Simulation summary

AcTeBr [Pnma]; r²SCAN+D4; energy of decomposition with release of solid Br: 2.94 eV per Br atom; first-step mass loss due to Br release: 18.4 %